Ag2LiSO4F (No. 111) by optB86b-vdW => volume of the conventional unit cell (Z = 1) 115.5 Å³
Ge4SiC3 (No. 156) by DFT (PBEsol) => unit-cell volume (Z = 1) 120.7 Å³, volume per atom 15.08 Å³
Bi5SbAs3Se3 (No. 8) by MACE-MPA-0 (machine-learned potential) (remark: doubtful: it relaxed to a cell whose proportions differ from the given one's by over 8%) => unit cell volume (24 atoms) 689.6 Å³, volume per atom 28.73 Å³
BeZn2O3 (No. 44) by HSE06 hybrid DFT => cell volume (12 atoms) 119.5 Å³
zinc-blende GaSb (No. 216) by r2SCAN+D4 => unit cell volume 227.8 Å³, number of atoms in the cell 8
YWO4 (Cmmm) by BEEF-vdW => volume of the unit cell 160.6 Å³, number of formula units Z 2
Pt2AuAl (P4/mmm) by r2SCAN meta-GGA => volume of the unit cell 61.12 Å³, number of formula units Z 1
HfGeO4 (No. 31) by r2SCAN meta-GGA => volume of the unit cell 131.0 Å³, number of formula units Z 2
Br (No. 64) by rev-vdW-DF2 => unit cell volume 246.2 Å³, number of atoms in the cell 8
C2NS2Cl3 (No. 2) by PBE+D3 => volume of the conventional unit cell (Z = 2) 326.7 Å³
Sr2Ir (Fm-3m) by r2SCAN meta-GGA => volume of the conventional unit cell (12 atoms) 375.3 Å³
In2S2Se (I41md) by DFT (PBEsol) => unit cell volume 609.4 Å³, number of atoms in the cell 20
MoNbCuO6 (No. 4) by r2SCAN meta-GGA => unit cell volume (Z = 2) 208.1 Å³, volume per atom 11.56 Å³
Al4CuPt2 (No. 12) by HSE06 hybrid DFT => unit cell volume 203.5 Å³, number of formula units Z 2
NbTiO4 (No. 18) by r2SCAN+U => unit cell volume (Z = 2) 135.4 Å³, volume per atom 11.28 Å³
La4Te2Se2HF3 (No. 8) by DFT (PBEsol) => unit-cell volume 520.2 Å³, number of formula units Z 2, volume per atom 21.67 Å³
Y2O3 (No. 11) by DFT-LDA => unit cell volume 260.6 Å³, number of formula units Z 4
RhFe4P (No. 164) by r2SCAN meta-GGA => volume of the conventional unit cell 71.34 Å³, number of formula units Z 1
WTaO4 (No. 65) by DFT (PBE) => cell volume (12 atoms) 140.0 Å³
ZrMnCl4 (No. 156) by r2SCAN+U+rVV10 => unit cell volume 131.2 Å³, number of atoms in the cell 6
PtC10N2H8Cl4 (P-1) by r2SCAN+rVV10 => cell volume V (25 atoms) 308.2 Å³
K5SCl3 (No. 189) by DFT-LDA => cell volume (9 atoms) 345.9 Å³
SnHgCs2Po4 (No. 21) by r2SCAN+rVV10 => unit cell volume 674.1 Å³, number of formula units Z 2
Be2B6N7 (No. 166) by r2SCAN meta-GGA => cell volume V (hexagonal axes) 278.6 Å³, number of atoms in the cell 45